Calculated properties

r2SCAN+rVV10 shifted to the HSE06 gap run on Na3CeAc2S6 (sodium cerium actinium sulfide) in C2/m finished: index of refraction at 589 nm for light polarized perpendicular to the ab-plane = 2.02, nb(589 nm) = 2.11, refractive index along the a axis at 589 nm = 2.12
r2SCAN+rVV10 run on NaLiCeSe3 in P21/m finished: Bader partial charge averaged over Na sites = 0.85 e, Bader partial charge averaged over Li sites = 0.90 e, Bader partial charge averaged over Ce sites = 1.84 e, Bader partial charge averaged over Se sites = -1.20 e
HSE run on BaSr2CaS4 (barium strontium calcium sulfide) in Cmmm, -1% (001) biaxial strain finished: largest Ba–ligand distance in the first coordination shell = 3.123 Å, strain perpendicular to the (001) plane = 0.693 %
HSE run on ZnTe0.889S0.111 in F-43m, random alloy finished: calculated band gap with SOC = 1.95 eV, calculated bandgap bowing coefficient b = 2.55 eV
r2SCAN+rVV10 run on BrHTeU in R3m finished: magnetisation μ0M = 0.24 T, spin polarisation at the Fermi level = 100 %
r2SCAN+rVV10 run on non-crystalline Si–Al–Ti–B–O (22.8 at.% Si, 4.8 at.% Al, 4.2 at.% Ti, 2.8 at.% B and 65.4 at.% O) (remark: a learned potential made the glass) finished: average Al Born effective charge Z* = 2.78 e, average B Born effective charge Z* = 2.28 e, average O Born effective charge Z* = -1.71 e, average Si Born effective charge Z* = 3.35 e, average Ti Born effective charge Z* = 3.71 e
PET-OMAD-S (machine-learned potential) run on InRhPdZn in F-43m, on the lattice of CdRhPdZn finished: minimum optical phonon frequency ω_min at the Γ point (imaginary modes negative) = 144.4 cm-1
HSE run on AsBi3Se3(010) in P21/m, slab thickness = 4.2 Å finished: surface electron affinity = 4.20 eV
r2SCAN+rVV10 run on RbPt2IrSe6 (rubidium platinum iridium selenide) in C2/m finished: calculated band-gap energy = 0.00 eV
r²SCAN run on Y-Rh-Sn compound Y2RhSn2 in C2/m finished: reflectivity (450 nm) = 45 %, reflectivity (550 nm) = 45 %, reflectivity (633 nm) = 47 %, reflectivity (650 nm) = 47 %
r²SCAN run on BiHfNbO6 (bismuth hafnium niobium oxide) in P42nm finished: convex hull distance ΔE_hull = 93 meV per atom, cohesive energy Ec = 6.28 eV/atom, ρ_calc = 7.89 g cm⁻³, heat of formation with spin-orbit effects included = -2.650 eV/atom
r2SCAN+rVV10 run on La3AlO6 (lanthanum aluminum oxide) in Cmc21 finished: B0 = 130 GPa
r²SCAN run on Mo-Pt compound MoPt7 in I4/mmm finished: local magnetic moment on Mo = 0.60 Bohr magnetons
r2SCAN+rVV10 run on Mo2Se3S in P-6m2, at 600 K finished: percentage ratio of third-order to harmonic forces under classical thermal sampling = 17, percent 4-phonon contribution to τ⁻¹ of heat-carrying phonons = 4, percentage contribution of tunneling to thermal conductivity = 0.00
r2SCAN+SOC run on AgZnVO4 (silver zinc vanadium oxide) in I-4, n-type conduction finished: thermoelectric power at 300 K and a carrier density of 1e+18 cm⁻³ = -554 μV/K, thermoelectric power at 300 K and a carrier density of 1e+19 cm⁻³ = -357 μV/K, thermoelectric power at 300 K and a carrier density of 1e+20 cm⁻³ = -172 μV/K, thermoelectric power at 300 K and a carrier density of 1e+21 cm⁻³ = -55 μV/K
r2SCAN+rVV10 run on Te in Pnnm finished: Te-5s N(EF) per eV per Te atom = 0.015, Te-5p N(EF) per eV per Te atom = 0.45
HSE run on MgO4SiZn in C2/m, neutral Zn-on-Mg antisite (Zn_Mg) (site 1 of 2), 28-atom cell, μi = μi(pure element) (remark: doubtful: it includes the strain energy of another functional's geometry) finished: energy of formation = 2.94 eV
r2SCAN with HSE06 band edges run on Cu2S2Se2SiZn in C2, Li on the Zn site (Li_Zn) finished: transition level ε(−1/0) measured from the VBM = 0.11 eV, transition level ε(−1/0) measured down from the CBM = 1.95 eV
r2SCAN+SOC run on GeS4Sr2 in P21/m finished: energy separation of the spin-split valence bands = 0.00 meV, spin-splitting coefficient αVB = 0.00 eV Å, spin-orbit-induced spin splitting in the conduction band = 0.00 meV, CB spin-splitting coefficient α = 0.00 eV Å
HSE run on ZnRhF5 (zinc rhodium fluoride) in C2/c, (001) slab, terminated by half a plane of Rh, with F beneath, from the bulk band edges finished: surface ionisation energy = 9.01 eV
r²SCAN run on Pt5AgSi (platinum silver silicide) in P4/mmm finished: ħω_p,a = 6.1 eV, Drude plasma energy ħω_p in the c direction = 5.9 eV
r²SCAN run on PrNiSi2 (praseodymium nickel silicide) in Cmcm finished: formation energy = -0.83 eV/atom
r²SCAN run on La-Mg-Pt compound LaMgPt2 in R-3m finished: B0 = 94 GPa
r²SCAN run on Y-Fe-In compound YFe6In6 in Immm finished: ħω_p = 3.39 eV, rms electron group velocity at EF = 3.53 ×10⁵ m/s, λ × ρ0 = 19.2 ×10⁻¹⁶ Ω m², lowest plasma frequency ωp = 3.11 eV, ħω_p (max) = 3.76 eV, resistivity × MFP along the best axis = 15.1 ×10⁻¹⁶ Ω m²
r2SCAN+U+rVV10 run on BrI3V2 in C2/m finished: elastic stiffness constant C46 = -7.3 GPa
r²SCAN run on O4ScY in Cm, small hole polaron finished: E_trap = 0.68 eV, level energy relative to the VBM (E − E_VBM) = 1.84 eV, energy cost of the lattice distortion = 1.16 eV
r2SCAN+SOC run on alpha-Na2S2 in P-62m, p-type carriers (remark: The undoped crystal's own electrons and holes change the coefficient by 10 μV/K or more up to 10¹⁸ per cm³ at 900 K, and the second set's often at heavier doping and lower temperature too. Those values hang on the gap, and on giving electrons and holes the same relaxation time. r2SCAN usually makes a gap too narrow. HSE06 gives these bands a gap of 1.89 eV) finished: thermoelectric power at 600 K and a carrier density of 1e+18 cm⁻³ = 694 μV/K, thermoelectric power at 600 K and a carrier density of 1e+19 cm⁻³ = 497 μV/K, thermoelectric power at 600 K and a carrier density of 1e+20 cm⁻³ = 304 μV/K, thermoelectric power at 600 K and a carrier density of 1e+21 cm⁻³ = 136 μV/K
r²SCAN run on Sc-Ni-Al compound ScNi2Al5 in I4/mmm finished: volume-specific absorption cross-section σ_abs/V of a small sphere in H₂O (400–700 nm) = 13 μm²/μm³, volume-specific absorption cross-section σ_abs/V of a small sphere in H₂O (700–1350 nm) = 6.5 μm²/μm³
r2SCAN+rVV10 run on P4/mmm FePt(001) on Pm-3m BaSnO3(100) (remark: this method failed a lab check: work of separation) finished: interfacial work of separation = 2.28 J m⁻²
r2SCAN+U run on CuZnRuO4 (copper zinc ruthenium oxide) in Imma finished: NN Cu–O separation = 1.97 Å, NN Zn–O separation = 1.97 Å, NN Ru–O separation = 2.00 Å
r2SCAN+rVV10 run on lanthanum fluoride selenide (0001) covered by copper dialuminide (110) finished: shortest distance across the interface = 2.46 Å, interface dipole = -0.03 eV
HSE run on Be4Ni3Al5O16 (beryllium nickel aluminum oxide) in C2/m finished: formation energy = -2.46 eV/atom